{"compound": "Ga2GeO4F2", "space_group": "Pnma", "method": "r²SCAN shifted to the HSE06 gap", "refractive index at 589 nm (along a)": 1.73, "refractive index at 589 nm (along b)": 1.74, "refractive index at 589 nm (along c)": 1.72}
{"compound": "Cu5YBa2S6", "space_group": "C2/m", "method": "r2SCAN meta-GGA", "isochoric specific heat at 298 K [J/(g K)]": 0.374}
{"compound": "Sc2MgO4", "space_group": "R3m", "method": "r2SCAN meta-GGA", "lowest optical phonon at the zone centre (negative if imaginary) [cm⁻¹]": 149.0, "lattice thermal conductivity across the c axis at 300 K [W/(m K)]": 18.82}
{"compound": "Al3Sc9N2", "space_group": "P-3m1", "system": "V_Sc^0 (13-fold site), 28-atom cell, from the pure elements", "method": "r²SCAN+rVV10", "remark": "doubtful: it includes the strain energy of another functional's geometry", "formation energy [eV]": 2.2}
{"compound": "MnLa6Sb2", "space_group": "P-62m", "method": "r²SCAN+rVV10", "electrons per atom (filled shells, Sb 5s)": 1.5, "band centre from the Fermi level (filled shells, Sb 5s) [eV]": -9.32, "electrons per atom (filled shells, Sb 5p)": 3.7, "band centre from the Fermi level (filled shells, Sb 5p) [eV]": -2.64}
{"compound": "BiInO3(100) with a BaSrTi2O6(100) [perovskite (110)] overlayer", "method": "r²SCAN+rVV10 with HSE06 band edges", "valence offset (film less substrate) [eV]": -0.329, "conduction offset (film less substrate) [eV]": -0.862}
{"compound": "AlInCu2Te4", "space_group": "I-42m", "system": "p-type transport", "method": "HSE06 + SOC", "highest power factor over relaxation time (300 K) [×10¹⁰ W/(m K² s)]": 5.3, "highest power factor over relaxation time (600 K) [×10¹⁰ W/(m K² s)]": 17, "highest power factor over relaxation time (900 K) [×10¹⁰ W/(m K² s)]": 35}
{"compound": "Mg2PtGa2", "space_group": "C2/m", "method": "r2SCAN meta-GGA", "absorption of a small sphere in water (400 to 700 nm) [μm²/μm³]": 18, "absorption of a small sphere in water (700 to 1350 nm) [μm²/μm³]": 3.6}
{"compound": "C2H8ClN5O", "space_group": "P-1", "system": "-4.5% uniaxial strain along [001]", "method": "PET-OMAD-S+D3(BJ) (machine-learned potential)", "energy relative to the unstrained cell [meV/atom]": 1.687, "uniaxial stress, positive in tension [GPa]": -0.867}
{"compound": "C10H14Cu2N4O8", "space_group": "P-1", "method": "r²SCAN+rVV10", "net magnetic moment [μB per atom]": 0.0}
{"compound": "NaLiSi2O5·2H2O", "space_group": "C2/c", "system": "electrons", "method": "HSE06 + SOC", "Seebeck coefficient at 600 K (doping 1e+18 per cm³) [μV/K]": -498, "Seebeck coefficient at 600 K (doping 1e+19 per cm³) [μV/K]": -302, "Seebeck coefficient at 600 K (doping 1e+20 per cm³) [μV/K]": -127}
{"compound": "monolayer InSe on Nb(100)", "method": "r²SCAN+rVV10", "remark": "the sheet didn't stay whole", "unrelaxed work of separation [J/m²]": 4.71, "work function of the contact [eV]": 3.62, "change of vacuum level on adding the sheet [eV]": 1.49}
{"compound": "Y4O", "space_group": "Pm-3m", "system": "N substituting for O, 1 in 8", "method": "r²SCAN+D3(BJ)", "density of states within about 0.4 eV of the Fermi level [states/eV per atom]": 1.169}
{"compound": "AuNb4C2As", "space_group": "P-6m2", "method": "r2SCAN meta-GGA", "reflectance (450 nm) [%]": 51, "reflectance (550 nm) [%]": 49, "reflectance (633 nm) [%]": 55, "reflectance (650 nm) [%]": 57}
{"compound": "InMgLa3", "space_group": "C2/m", "method": "r2SCAN meta-GGA", "nearest neighbours (In–In) [Å]": 2.94, "nearest neighbours (Mg–In) [Å]": 3.12, "nearest neighbours (La–In) [Å]": 3.34, "nearest neighbours (La–La) [Å]": 3.38}
{"compound": "Al5Sc4Y", "space_group": "P4/mmm", "method": "r2SCAN meta-GGA", "colour CIELAB (L*)": 82, "colour CIELAB (a*)": -1, "colour CIELAB (b*)": 4, "colour CIELAB (C*)": 4}
{"compound": "Cd2SeS", "space_group": "P-4m2", "system": "S on Se's site, in the growth that favours it most", "method": "r²SCAN+rVV10 with HSE06 band edges", "formation energy with Fermi level at valence band top (charge +2) [eV]": 0.88, "formation energy with Fermi level at valence band top (charge 0) [eV]": -0.04}
{"compound": "anti-CdI2-type Ta2C", "system": "-0.8% biaxial strain in the (11-20) plane", "method": "r2SCAN meta-GGA", "lowest optical phonon at the zone centre (negative if imaginary) [cm⁻¹]": 125.0}
{"compound": "RbCO2N5", "space_group": "Cc", "method": "r2SCAN meta-GGA", "mean on site force constant (Rb) [N/m]": 30, "mean on site force constant (C) [N/m]": 803, "mean on site force constant (O) [N/m]": 411, "mean on site force constant (N) [N/m]": 640}
{"compound": "Cu2BiF8", "space_group": "I422", "method": "r2SCAN meta-GGA", "site moments (Cu) [μB]": 0.44}
{"compound": "Mo5V4Ta", "space_group": "P4/mmm", "method": "r2SCAN meta-GGA", "unscreened plasma energy of free electrons [eV]": 7.44, "least unscreened plasma energy over polarisations [eV]": 6.95, "lowest plasmon [eV]": 11.12, "plasmonic quality −ε1/ε2 at 633 nm": 0.03, "sunlight absorbed by an opaque piece [%]": 33, "daylight through a 10 nm film [%]": 15}
{"compound": "Ni8ZrY3", "space_group": "R3m", "method": "r2SCAN meta-GGA", "shear modulus [GPa]": 59.8, "Young's modulus [GPa]": 157, "Poisson ratio": 0.31, "density [g/cm³]": 7.79, "hydrostatic bulk modulus [GPa]": 140, "universal anisotropy index": 0.18}
{"compound": "Fe2MnCr", "space_group": "Immm", "method": "r2SCAN meta-GGA", "reflectance (450 nm) [%]": 52, "reflectance (550 nm) [%]": 58, "reflectance (633 nm) [%]": 59, "reflectance (650 nm) [%]": 60}
{"compound": "RbCsAs2P", "space_group": "Fmmm", "method": "r²SCAN+rVV10", "quadrupole coupling size (Rb) [MHz]": 11.4, "highest NQR line (Rb) [MHz]": 5.72, "field gradient Vzz (As) [×10²¹ V/m²]": -19.7, "field gradient's asymmetry (As)": 0.63, "quadrupole coupling size (As) [MHz]": 148, "highest NQR line (As) [MHz]": 78.8}